Simulation summary

DFT-r2SCAN predicts that Sc<sub>2</sub>Ir<sub>3</sub>Si<sub>4</sub> (scandium iridium silicide) (Cmce) has a unit cell volume (36 atoms) of 545.8 Å³.
r2SCAN+U gives MnTi(BO3)2 (R-3) a unit cell volume (hexagonal axes) of 287.4 Å³ and a number of formula units Z of 3.
rev-vdW-DF2 predicts that triclinic CuWO<sub>4</sub> has a unit cell volume (Z = 2) of 135.5 Å³.
DFT-r2SCAN predicts that Y<sub>2</sub>SeS<sub>2</sub> (Immm) has a unit cell volume (Z = 2) of 276.7 Å³.
DFT-PBE gives W<sub>4</sub>Tc intermetallic (I4/m) a unit cell volume (Z = 2) of 158.3 Å³.
DFT-r2SCAN predicts that TaW<sub>3</sub> intermetallic (Immm) has a unit cell volume (8 atoms) of 130.6 Å³.
DFT-PBEsol gives ordered Hf<sub>1.5</sub>Zr<sub>0.5</sub>BiP (P3m1) a unit cell volume (8 atoms) of 167.1 Å³.
DFT-r2SCAN predicts that Sr2HfReO6 (Fm-3m) has a unit cell volume of 531.2 Å³ and a number of atoms in the cell of 40.
rev-vdW-DF2 gives CdZnTe<sub>2</sub> (cadmium zinc telluride) (P-3m1) a unit cell volume of 248.8 Å³ and a number of formula units Z of 2.
DFT-PBEsol gives Si2CGe (Pm) a unit cell volume (Z = 2) of 122.5 Å³ and a volume per atom of 15.31 Å³.
DFT-r2SCAN gives ordered Ba<sub>0.5</sub>Sr<sub>0.5</sub>O (R-3m) a unit cell volume (hexagonal axes) of 229.8 Å³, a number of atoms in the cell of 12 and a volume per atom of 19.15 Å³.
DFT-r2SCAN predicts that CaAu<sub>6</sub>Ga<sub>3</sub> intermetallic (P1) has a unit cell volume of 202.4 Å³, a number of atoms in the cell of 10 and a volume per atom of 20.24 Å³.
PET-OMat-S (machine-learned potential) predicts that W<sub>2</sub>MoCo<sub>3</sub> intermetallic (Pmm2) has a unit cell volume of 79.53 Å³ and a number of atoms in the cell of 6.
r2SCAN+U gives VBO<sub>4</sub> (I-4) a unit cell volume (12 atoms) of 166.9 Å³.
r2SCAN+D3(BJ) gives IrSbS (Pca2<sub>1</sub>) a unit cell volume of 221.0 Å³ and a number of formula units Z of 4.
DFT-r2SCAN predicts that Pt (R-3m) has a unit cell volume (hexagonal axes) of 138.3 Å³ and a number of atoms in the cell of 9.